First-principles data

Within hybrid DFT (HSE06), hexagonal LiVS2 (P63/mmc, no. 194) is found to have a computed smallest direct band-gap energy Eg,dir of 1.53 eV. BaBi2Te4 (Cmcm) was studied in hybrid DFT (HSE06), where its computed smallest direct band-gap energy Eg,dir equals 0.99 eV and its computed Eg (with SOC) equals 0.00 eV. Within hybrid DFT (HSE06), triclinic Mn(PF6)2 (P-1, no. 2) is found to have a computed smallest direct band-gap energy Eg,dir of 7.36 eV. triclinic Na2NiSi4O10 (P-1, no. 2) was studied in r2SCAN+U, where its computed smallest direct band-gap energy Eg,dir equals 4.04 eV. Within B3LYP, 2H-MoSe2 (P63/mmc, no. 194) (remark: it relaxed far from the starting structure) is found to have a computed smallest direct band-gap energy Eg,dir of 2.15 eV. Experiment gives it a smallest direct gap of 1.42 eV (bulk). Eu2Ru2O7 (Fd-3m) was studied in hybrid DFT (HSE06), where its computed smallest direct band-gap energy Eg,dir equals 1.50 eV. Within hybrid DFT (HSE06), monoclinic Ba3Sn2P4 (P21/c, no. 14) is found to have a computed smallest direct band-gap energy Eg,dir of 1.43 eV. orthorhombic Ba2GaTiTe5 (Cmc21, no. 36) was studied in r2SCAN+rVV10, where its computed smallest direct band-gap energy Eg,dir equals 0.65 eV and its computed Eg (with SOC) equals 0.40 eV. tetragonal CuIn3As2Se2 (P-4m2, no. 115) was studied in hybrid DFT (HSE06), where its computed smallest direct band-gap energy Eg,dir equals 0.47 eV, its computed Eg (with SOC) equals 0.38 eV and its computed SOC-corrected minimum direct gap equals 0.38 eV. FrReBr6 (C2/c) was studied in hybrid DFT (HSE06), where its computed smallest direct band-gap energy Eg,dir equals 0.60 eV. Within hybrid DFT (HSE06), Y2OTe2 (C2/m) is found to have a computed smallest direct band-gap energy Eg,dir of 0.98 eV, a computed Eg (with SOC) of 0.62 eV and a computed SOC-corrected minimum direct gap of 0.90 eV. monoclinic Ag2Cd3Cl8 (C2/m, no. 12) was studied in hybrid DFT (HSE06), where its computed smallest direct band-gap energy Eg,dir equals 3.91 eV and its computed Eg (with SOC) equals 3.84 eV. Within GW (G₀W₀@r2SCAN), MgCo2O4 (Fd-3m) is found to have a computed smallest direct band-gap energy Eg,dir of 2.67 eV, a Z factor at the valence band edge of 0.67 and a quasi-particle pole strength at the conduction band bottom of 0.69. Within HSE06+D3, NbMo2O8F (P21/m) is found to have a computed smallest direct band-gap energy Eg,dir of 4.53 eV, a computed Eg (with SOC) of 3.72 eV, a density ρ of 4.74 g/cm^3 and an energy above the convex hull of competing phases of 65 meV per atom. monoclinic MgP2O6 (C2/c, no. 15) was studied in hybrid DFT (HSE06), where its computed smallest direct band-gap energy Eg,dir equals 7.94 eV. Sr2BeP2 (Cmc21) was studied in hybrid DFT (HSE06), where its computed smallest direct band-gap energy Eg,dir equals 1.32 eV, its computed Eg (with SOC) equals 0.27 eV and its computed SOC-corrected minimum direct gap equals 1.32 eV.